First-principles data

## Na2MnAuBr6 (P1)
HSE06 hybrid DFT results
sizes of the largest moments within atomic spheres (Mn): 4.09 μB

## trigonal LiBiSnCl₆ (lithium bismuth tin chloride) (P3̄1c)
r2SCAN+rVV10 results
field gradient Vzz (Li): -0.013 ×10²¹ V/m²
field gradient's asymmetry (Li): 0.00
quadrupole coupling size (Li): 0.012 MHz
highest NQR line (Li): 0.006 MHz
field gradient Vzz (Bi): 3.99 ×10²¹ V/m²
field gradient's asymmetry (Bi): 0.00

## tetragonal KCoOsP₂ (potassium cobalt osmium phosphide) (I4̄m2)
r2SCAN meta-GGA results
formation energy: -0.57 eV per atom

## AgNO3 (R3c)
r2SCAN meta-GGA results
field gradient Vzz (Ag): 3.23 ×10²¹ V/m²
field gradient's asymmetry (Ag): 0.00
field gradient Vzz (N): -1.24 ×10²¹ V/m²
field gradient's asymmetry (N): 0.00
quadrupole coupling size (N): 0.611 MHz
highest NQR line (N): 0.459 MHz

## orthorhombic Ca₂Rh₂Ge (calcium rhodium germanide) (Fdd2)
r2SCAN meta-GGA results
permittivity at 633 nm (ε1): -0.17
permittivity at 633 nm (ε2): 14

## tetragonal La₂NiPt₃Sb₄ (lanthanum nickel platinum antimonide) (P4̄m2)
r2SCAN meta-GGA results
mean interband ε2 from 800 to 2500 nm: 31

## tetragonal NaLi₂USe₄ (sodium lithium uranium selenide) (I4/mmm)
HSE06 hybrid DFT results
theoretical band gap: 1.56 eV

## amorphous Hf–La–O–N (32.5 at.% Hf, 5.7 at.% La, 38.3 at.% O and 23.5 at.% N)
r2SCAN+rVV10 results
remark: a learned potential made the glass
density: 9.285 g/cm³
Young's modulus: 146.011 GPa
mean coordination of the cations: 6.120
mean bond length: 2.200 Å
formation energy: -2.943 eV/atom

## cubic Na₆CaBr₈ (sodium calcium bromide) (Fm3̄m)
HSE06 hybrid DFT results
theoretical band gap: 5.46 eV

## trigonal LaSiBO₅ (P3₁21)
r2SCAN meta-GGA results
hole mass (in the ab plane): 12 m_e
hole mass (along c): 0.54 m_e

## NbSi₂ (0001) (P6₂22)/As₂Se₃ (010) (P2₁/c) interface
r2SCAN+rVV10 results
shortest distance across: 2.34 Å
interface dipole: -0.63 eV

## C6H4CsNO3 (P21/c)
r2SCAN+rVV10 results
mean Bader charge (Cs): 0.91 e
mean Bader charge (C): 0.59 e
mean Bader charge (O): -1.29 e
mean Bader charge (N): -1.35 e
mean Bader charge (H): 0.20 e

## monoclinic FeHC₅O₄(201̄) (C2/m), top layer O, then O and Fe₂H₂C₁₀O₄
r2SCAN meta-GGA results
outer atoms move out from slab middle (O): -0.14 Å

## tetragonal intermetallic MgTiPdIn (P4mm)
r2SCAN meta-GGA results
interband ε2 (0.5 eV): 36
interband ε2 (0.75 eV): 38
interband ε2 (1 eV): 25
interband ε2 (1.25 eV): 26
interband ε2 (1.5 eV): 26
interband ε2 (2 eV): 21

## Y₂O₃ (yttrium oxide), Sᵢ diffusion, bixbyite, +2 charge state
RPA+ on r2SCAN's orbitals results
remark: this method missed its lab check
migration barrier (in all three dimensions): 1.28 eV

## tetragonal CaIrSi₃ (calcium iridium silicide) (I4mm)
r2SCAN meta-GGA results
magnetic moment: 0.00 μB per atom

## SrCrF5 (P21/c)
r2SCAN+U shifted to the HSE06 gap results
refractive index at 589 nm (along c): 1.46
refractive index at 589 nm (perpendicular to the bc plane): 1.48
refractive index at 589 nm (along b): 1.48

## WSi₂/ZnO (101̄0)
r2SCAN with HSE06 band edges results
remark: this method failed its lab check
electron barrier: -0.18 eV
hole barrier: 2.68 eV

## tetragonal MnNi₉Si₂ (manganese nickel silicide) (P4/mmm)
r2SCAN meta-GGA results
unscreened plasma energy of free electrons: 3.31 eV
least unscreened plasma energy over polarisations: 3.16 eV
lowest plasmon: 19.02 eV
plasmonic quality −ε1/ε2 at 633 nm: 0.33
sunlight absorbed by an opaque piece: 35 %
daylight through a 10 nm film: 18 %

## ZrSn2 (I4/mcm)
DFT (PBEsol) results
formation energy: -0.32 eV per atom

## triclinic Li₂SrPuBr₈ (lithium strontium plutonium bromide) (P1̄)
r2SCAN+rVV10 results
electron density of states mass: 9.6 m_e
effective density of conduction states at 300 K: 7.5e+20 per cm³
distance to the next conduction band of its spin: 0.26 eV
distance to the conduction bottom of the other spin: 1.15 eV
hole mass: 3.9 m_e
hole density of states mass: 3.3 m_e

## orthorhombic Ba₄Pd₂Si₂₁ (barium palladium silicide) (Ama2)
r2SCAN meta-GGA results
mean Bader charge (Ba): 1.33 e
mean Bader charge (Pd): -1.02 e
mean Bader charge (Si): -0.16 e

## amorphous Ti–Si–La–Hf–O (20.5 at.% Ti, 6.8 at.% Si, 4.8 at.% La, 2 at.% Hf and 65.9 at.% O)
r2SCAN+rVV10 results
remark: a learned potential made the glass
mean Born charge (Hf): 5.33 e
mean Born charge (La): 4.49 e
mean Born charge (O): -2.36 e
mean Born charge (Si): 3.72 e
mean Born charge (Ti): 4.83 e

## cubic ordered Mg₀.₂₅Hg₀.₇₅Te (P4̄3m)
r2SCAN + spin-orbit coupling results
remark: The undoped crystal's own electrons and holes change the coefficient by 10 μV/K or more up to 10¹⁸ per cm³ at 300 K, up to 10¹⁹ at 600 K and up to 10¹⁹ at 900 K, and the second set's often at heavier doping and lower temperature too. Those values, of which some even have their sign reversed, hang on the gap, and on giving electrons and holes the same relaxation time. r2SCAN usually makes a gap too narrow. HSE06 gives these bands a gap of 0.48 eV
undoped conductivity over relaxation time (300 K): 0.051 ×10¹⁸ per Ω m s
undoped conductivity over relaxation time (600 K): 0.46 ×10¹⁸ per Ω m s
undoped conductivity over relaxation time (900 K): 1.2 ×10¹⁸ per Ω m s